First-principles data

| compound | space group | system | functional | remark | result |
|---|---|---|---|---|---|
| VInSn4 | P4/mcc | - | r2SCAN | - | ρ × λ (worst axis) 30.2 ×10⁻¹⁶ Ω m² |
| BiF$_6$NO$_2$ | #65 | - | r²SCAN+rVV10 | - | ΔH$_f$ -1.49 eV atom⁻¹ |
| C$_{12}$H$_{16}$CdK$_2$N$_{12}$O$_{16}$ | #12 | - | HSE06 | - | calculated lowest direct bandgap 6.25 eV; calculated E$_g$ (with SOC) 6.25 eV |
| CsCrPuCl6 | C2 | - | r²SCAN+U+rVV10 shifted to the HSE06 gap | - | energy at which direct absorption first reaches 1 per micrometre 3.09 eV; calculated onset energy in excess of the band gap E$_g$ 0.09 eV; energy at which direct absorption first reaches 10 per micrometre 4.31 eV; coefficient of direct absorption for 589 nm light 0.00 per μm; η$_{max}$ of an ideal 0.5 μm thick solar cell (direct transitions only) 2.4 % |
| AsGa$_2$S$_4$ | #126 | - | r2SCAN | - | S 3p electron count per atom (filled states) 4.5; band center ε_3p − E$_{VBM}$ of occupied S states -2.59 eV |
| orthorhombic GeS | - | aluminum atom occupying a germanium lattice site (AlGe) | r²SCAN+rVV10 with HSE06 band edges | - | 300 K emission peak width (FWHM) for capture of a VBM hole by the -1 charge state 0.35 eV |
| cubic Ir(111) grown on trirutile MgTa$_2$O$_6$(101) | - | - | r²SCAN+rVV10 | this method failed a lab check: work of separation | work of separation (WoS) 0.93 J/m2 |
| Nb$_2$O$_5$ | #11 | electrons in the conduction band | r²SCAN + SOC | - | peak thermoelectric power factor per relaxation time at 300 K 14 ×10¹⁰ W/(m K² s); peak thermoelectric power factor per relaxation time at 600 K 30 ×10¹⁰ W/(m K² s); peak thermoelectric power factor per relaxation time at 900 K 44 ×10¹⁰ W/(m K² s) |
| CrBrF6 | P21 | - | r²SCAN+rVV10 | - | chromium electric field gradient (V$_{zz}$) 0.40 ×10²¹ V/m²; EFG asymmetry (Cr) 0.87; magnitude of the Cr quadrupole coupling constant 1.46 MHz; highest zero-field quadrupole resonance frequency of the Cr nuclei 0.818 MHz; bromine electric field gradient (V$_{zz}$) -155 ×10²¹ V/m²; EFG asymmetry (Br) 0.11 |
| CuTe$_5$Y$_3$ | #55 | - | r2SCAN | - | total magnetic moment per atom 0.00 μ_B/atom |
| Al$_2$O$_4$Sr | #40 | - | rigid-ion Morse (force field) | without LO-TO splitting | highest optical phonon frequency at Γ 868 cm⁻¹ |
| Imma Zn2SnO4(001) [spinel (100)] on P-4m2 InGaP2(100) [zincblende (110)] | - | - | r²SCAN+rVV10 with HSE06 band edges | - | band offset VBM(film) − VBM(substrate) -1.93 eV; band offset CBM(film) − CBM(substrate) -0.895 eV |
| BrH$_2$O$_2$Pu | #11 | - | r²SCAN+U | - | atomic volume 13.5 Å^3/atom |
| AgAuO$_4$Sr$_2$ | #12 | - | r2SCAN | - | max. phonon frequency 618 cm⁻¹; zone-center wavenumber ν$_{LO}$ of the highest longitudinal mode 618 cm⁻¹; average phonon frequency 255 cm⁻¹; equivalent Debye temperature for the first phonon frequency moment 489 K; largest gap in the phonon spectrum 18 cm⁻¹; zero-point energy correction 47.4 meV per atom |
| C12H26Cl2N2O2 | P-1 | - | r²SCAN+rVV10 | - | max. phonon frequency 3431 cm⁻¹; zone-center wavenumber ν$_{LO}$ of the highest longitudinal mode 3431 cm⁻¹; average phonon frequency 1305 cm⁻¹; equivalent Debye temperature for the first phonon frequency moment 2503 K; largest gap in the phonon spectrum 1287 cm⁻¹; zero-point energy correction 242.7 meV per atom |
| MgSc2S4 | Pnma | - | r²SCAN shifted to the HSE06 gap | - | energy at which direct absorption first reaches 1 per micrometre 3.19 eV; calculated onset energy in excess of the band gap E$_g$ 0.40 eV; energy at which direct absorption first reaches 10 per micrometre 3.46 eV; coefficient of direct absorption for 589 nm light 0.00 per μm; η$_{max}$ of an ideal 0.5 μm thick solar cell (direct transitions only) 3.3 % |
| SnO$_2$–ZnO glass (73 mol% SnO$_2$, 27 mol% ZnO) | - | - | r²SCAN+rVV10 | a learned potential made the glass; this method failed its lab check; its conductivities tend to be low | thermal conductivity at 600 K from Allen-Feldman theory 0.933 W/m-K |
| Sb$_2$Se | #35 | - | r²SCAN+rVV10 | - | width of the hyperbolic region 0.00 eV; mean ε2 over 800–2500 nm (interband only, no Drude term) 41 |
| RuSe$_2$ | #205 | - | r2SCAN | - | 1D u$_{rms}$(Ru) at 0 K 0.030 Å; 1D u$_{rms}$(Se) at 0 K 0.034 Å |
| hexagonal La$_2$O$_3$ | - | hydrogen-germanium pair (H$_{i}$–Ge$_{La}$) | HSE06 | some electrons of Ge_La–H_i(-3) may be the host's own; the host may rearrange around Ge_La–H_i(-3); shallow levels aren't counted | lowest charge at which the defect is stable -3 e |
| double perovskite Ca$_2$MgO$_6$W | - | - | r2SCAN | - | 1D u$_{rms}$(Ca) at 0 K 0.049 Å; 1D u$_{rms}$(Mg) at 0 K 0.048 Å; 1D u$_{rms}$(W) at 0 K 0.026 Å; 1D u$_{rms}$(O) at 0 K 0.056 Å |
| Ga$_8$Ir$_3$Tb$_3$ | #71 | - | r2SCAN | - | mean Bader charge on terbium atoms 1.58 e; mean Bader charge on iridium atoms -1.25 e; mean Bader charge on gallium atoms -0.12 e |
| CoNiPdPt | #119 | - | r2SCAN | - | real part of the dielectric function at 633 nm -12; ε″(633 nm) 32 |
| RaSr2S3 | P-3m1 | (11-20) surface, 8.7 Å film | HISS | - | conduction band minimum below the vacuum level 1.58 eV |